Crystal & Space group & Case & Theory & Result \\
\hline
La$_{4}$Sb$_{2}$AsN$_{2}$ & C2/m & - & r2SCAN+rVV10 & minimum lanthanum–nitrogen bond distance d$_{min}$ 2.25 Å; nearest-neighbour spacing d(Sb–Sb) 2.77 Å; minimum lanthanum–arsenic bond distance d$_{min}$ 3.00 Å \\
BaMgFeF$_{7}$ & P2$_{1}$/c & - & r2SCAN+U & cell volume per atom 13.1 A^3/atom \\
Fr$_{2}$NaCrCl$_{6}$ & Fm$\bar{3}$m & - & r2SCAN+U+rVV10 & energy above the convex hull 0.0 meV atom⁻¹; ρ 4.45 g/cm3; formation energy with SOC -1.954 eV/atom \\
Ag6CuF8 & C2/m & - & r2SCAN + SOC & Cu orbital moment for magnetization along the b axis 0.033 Bohr magnetons; Cu orbital moment for magnetization along [0.58 0 1] 0.033 Bohr magnetons \\
AgAlO$_{2}$ & P2/m & - & r2SCAN meta-GGA & elastic shear modulus 24 GPa; elastic modulus 65 GPa \\
CuZn2GaS4 & I-42m & - & perturbation theory (r2SCAN) & high-frequency dielectric constant ε$_{∞}$ used in the AMSET calculation 6.3 \\
K$_{2}$CdSeS & P2$_{1}$/m & - & HSE06 hybrid DFT & calculated VBM–CBM gap 2.46 eV \\
NH$_{4}$GaF$_{4}$ & I4/mcm & n-type conduction & r2SCAN + SOC & thermoelectric power at room temperature and a carrier density of 1e+18 cm⁻³ -410 uV/K; thermoelectric power at room temperature and a carrier density of 1e+19 cm⁻³ -218 uV/K; thermoelectric power at room temperature and a carrier density of 1e+20 cm⁻³ -71 uV/K \\
Cs2HgPb & Cmcm & - & r2SCAN meta-GGA & cesium phonon band centre 42 1/cm; mercury phonon band centre 53 1/cm; lead phonon band centre 59 1/cm \\
Cs$_{2}$TlCuSiTe$_{4}$ & P2$_{1}$2$_{1}$2$_{1}$ & temperature: 300 & Boltzmann equation in r2SCAN & average phonon broadening relative to mode frequency at room temperature from the BTE with the r2SCAN functional 15.91 % \\
RbCuScCl$_{6}$ & C2 & - & r2SCAN+rVV10 & energy above the convex hull 42 meV atom⁻¹; cohesive energy per atom 3.79 eV/atom; ρ 2.67 g/cm3 \\
C$_{6}$H$_{4}$N$_{4}$O$_{3}$Zn & P2$_{1}$/c & - & r2SCAN+rVV10 & effective hole mass along a direction 13° from the a axis 8.2 m_0; valence-band hole effective mass at an angle of 13° to the reciprocal axis c* 15 m_0; m$_{h}$* along b 16 m_0 \\
RbBeInI$_{4}$ & P2$_{1}$/m & - & r2SCAN+rVV10 & Rb 4p electron count per atom (filled states) 6.0; occupied Rb 4p band center relative to the valence band maximum -10.69 eV; In 5s electron count per atom (filled states) 2.0; occupied In 5s band center relative to the valence band maximum -2.55 eV; In 5p electron count per atom (filled states) 0.9; I 5p electron count per atom (filled states) 5.3 \\
NiSnP & F$\bar{4}$3m & - & DFT-LDA & minimum optical phonon frequency ω$_{min}$ at the Γ point (imaginary modes negative) 147.8 1/cm \\
MoMn$_{2}$Ni$_{9}$ & P4/mmm & - & r2SCAN meta-GGA & Mo 4d PDOS at E$_{F}$ (states/eV/Mo atom) 0.83; Mn 3d PDOS at E$_{F}$ (states/eV/Mn atom) 0.10; Ni 3d PDOS at E$_{F}$ (states/eV/Ni atom) 0.52 \\
PuAgSn & P63/mmc & - & r2SCAN meta-GGA & Pu 6d electron count per atom (filled states) 2.5; normalized first moment of the occupied Pu 6d projected density of states about E$_{F}$ -2.90 eV; Pu 5f electron count per atom (filled states) 5.4; normalized first moment of the occupied Pu 5f projected density of states about E$_{F}$ -1.14 eV; Ag 4d electron count per atom (filled states) 9.7; normalized first moment of the occupied Ag 4d projected density of states about E$_{F}$ -5.17 eV \\